PBEsol+DMFT run on (1 1 0) tetragonal PdNiCu surface (I4mm, tetragonal), 5.6 Å film finished: γ = 65.76 mJ/(mol K²)